DFT results

r2SCAN+U+rVV10 run on CoTl2Br4 (P21/m) finished: effective electron mass at 20° to the c direction = 4.2 m_e, electron m* (∥ b) = 11 m_e, electron effective mass at 20° from the normal to the bc plane = 16 m_e
DFT-r2SCAN run on ScAuOSe (P2221) finished: a-axis electron effective mass = 1.2 m_e, m_e*[001] = 1.2 m_e, electron m* (∥ b) = 25 m_e
DFT-r2SCAN run on MgH4C4O6 (C2/c) finished: electron m* at 8° relative to [10−1] = 2.2 m_e, electron m* (∥ b) = 4.4 m_e, electron effective mass at 21° from the normal to the bc plane = 11 m_e
DFT-r2SCAN run on Gd2(CN2)NCl (Cmmm) finished: m_e*[001] = 0.95 m_e, electron m* (∥ b) = 1.0 m_e, a-axis electron effective mass = 1.1 m_e
DFT-r2SCAN run on AgSrP2O7 (P21/c) finished: m_e* at 3° from a = 34 m_e
r2SCAN+rVV10 run on IrBr2Cl6 (C2/c) finished: electron m* (∥ b) = 23 m_e, effective mass of electrons at an angle of 2° to the normal of the ab plane = 44 m_e
r2SCAN+rVV10 run on 2H-CrS2 (P63/mmc) finished: conduction-band effective mass parallel to the ab plane = 2.8 m_e, m_e*[001] = 15 m_e
DFT-r2SCAN run on SrKF3 (Pnma) finished: electron m* (∥ b) = 0.55 m_e, m_e*[001] = 0.57 m_e, a-axis electron effective mass = 0.57 m_e
r2SCAN+U run on Ti4NaO8 (P-1) finished: electron effective mass along [01−1] = 5.9 m_e, m_e* at 20° from a = 15 m_e, electron m* at 19° relative to [111] = 18 m_e
r2SCAN+rVV10 run on Bi2PdRb2 (Cmcm) finished: a-axis electron effective mass = 0.068 m_e, m_e*[001] = 0.68 m_e, electron m* (∥ b) = 3.8 m_e
r2SCAN+U run on Ba2CuMn2F14 (C2/c) finished: electron m* (∥ b) = 3.1 m_e, effective mass of electrons at an angle of 3° to the normal of the ab plane = 29 m_e, m_e* at 3° from a = 42 m_e
r2SCAN+rVV10 run on CdSrK2Sb2 (Pmc21) finished: a-axis electron effective mass = 0.11 m_e, m_e*[001] = 0.17 m_e, electron m* (∥ b) = 0.23 m_e
DFT-r2SCAN run on Nb3Sr2RbO10 (P4/mmm) finished: conduction-band effective mass parallel to the ab plane = 0.30 m_e
DFT-r2SCAN run on RbLaW2O8 (C2/m) finished: out-of-plane (⊥ ab) electron effective mass m* = 4.9 m_e, electron m* (∥ b) = 8.0 m_e, a-axis electron effective mass = 9.8 m_e
r2SCAN+U run on FeLi4AsO6 (C2) finished: electron m* (∥ b) = 4.8 m_e, m_e* at 10° from a = 11 m_e, effective mass of electrons at an angle of 10° to the normal of the ab plane = 41 m_e
DFT-r2SCAN run on Zn2P2O7 (P-1) finished: electron m* at 10° relative to [110] = 0.41 m_e, electron m* at 11° relative to [101] = 0.44 m_e, electron m* at 11° relative to [1−1−1] = 0.49 m_e
DFT-r2SCAN run on Pb2(CO3)Br2 (P4/mbm) finished: conduction-band effective mass parallel to the ab plane = 0.54 m_e, m_e*[001] = 0.53 m_e
r2SCAN+rVV10 run on ordered Rb2Sn0.5Ge0.5Se3 (P1) finished: effective electron mass at 10° to the c direction = 0.81 m_e, electron m* at 12° relative to [11−1] = 2.0 m_e, electron m* at 12° relative to [1−10] = 3.2 m_e
DFT-r2SCAN run on Na2CuAsO7C (P21/m) finished: electron m* (∥ b) = 9.5 m_e, m_e* at 3° from a = 17 m_e
r2SCAN+U run on PdNiZnO4 (Imma) finished: m_e*[001] = 0.50 m_e, a-axis electron effective mass = 0.55 m_e, electron m* (∥ b) = 0.70 m_e
DFT-r2SCAN run on Ag4LiF7 (P1) finished: effective mass of electrons at an angle of 17° to the crystallographic b axis = 7.7 m_e, effective mass of electrons at an angle of 18° to the normal of the ab plane = 23 m_e
r2SCAN+rVV10 run on C15H9N3O2 (P-1) finished: electron m* at 9° relative to [011] = 2.5 m_e, electron effective mass at 28° from the normal to the bc plane = 5.5 m_e, electron m* at 24° relative to [11−1] = 20 m_e
r2SCAN+rVV10 run on TaCs2Br2Cl4 (I4/mmm) finished: conduction-band effective mass parallel to the ab plane = 2.6 m_e, m_e*[001] = 2.5 m_e
r2SCAN+rVV10 run on C18H16N2O4 (P-1) finished: electron effective mass at 12° from the normal to the bc plane = 1.8 m_e, effective electron mass at 10° to the c direction = 5.0 m_e, effective electron mass at 4° to the b* axis = 44 m_e
DFT-r2SCAN run on TcCdO4I (C2/m) finished: electron m* (∥ b) = 3.7 m_e, m_e* at 6° from a = 5.0 m_e, effective mass of electrons at an angle of 6° to the normal of the ab plane = 9.8 m_e
r2SCAN+U run on CsMnN3O6 (R3) finished: conduction-band effective mass parallel to the ab plane = 15 m_e, m_e*[001] = 16 m_e
r2SCAN+rVV10 run on Cd2Rb2Te2Se (C2/m) finished: electron m* (∥ b) = 0.20 m_e, electron effective mass at 9° from the normal to the bc plane = 0.25 m_e, effective electron mass at 9° to the c direction = 0.44 m_e
r2SCAN+rVV10 run on C14H12F2N6O2S (P-1) finished: effective mass of electrons at an angle of 8° to the crystallographic b axis = 3.7 m_e, m_e* at 5° from a = 9.4 m_e
r2SCAN+rVV10 run on YDyRb2Te4 (P2/m) finished: effective mass of electrons at an angle of 3° to the normal of the ab plane = 0.73 m_e, effective mass of electrons in the plane perpendicular to that direction = 0.44 m_e
DFT-r2SCAN run on RbSbB2O6 (Pmn21) finished: electron m* (∥ b) = 0.49 m_e, m_e*[001] = 0.64 m_e, a-axis electron effective mass = 0.99 m_e
r2SCAN+rVV10 run on NpSc3Tl4Se8 (R-3m) finished: conduction-band effective mass parallel to the ab plane = 0.76 m_e, m_e*[001] = 2.5 m_e
DFT-r2SCAN run on Sc2Se2S (C2/m) finished: m_e* at 27° from a = 0.39 m_e, effective mass of electrons at an angle of 27° to the normal of the ab plane = 0.51 m_e, electron m* (∥ b) = 0.57 m_e